First-principles data

Sr₂HgGe (space group P4/mmm, no. 123), P4/mmm order with 67% unlike pairs; LDA (remark: doubtful); ΔE relative to the Fm3̄m configuration: 39.94 meV per atom